First-principles data

1. orthorhombic Pt₃SiGe (space group Cmcm): WC density of states within about 0.4 eV of the Fermi level 0.373 states/eV per atom